| Compound | Space group | Functional | Result |
|---|---|---|---|
| CoCu2Al2 | I4mm | MACE-MPA-0 (machine-learned potential) | unit-cell volume 123.1 Å³; number of formula units Z 2 |
| LaY2In3 intermetallic | P4/mmm, No. 123 | GGA-PBEsol | cell volume V (6 atoms) 159.8 Å³; volume per atom 26.63 Å³ |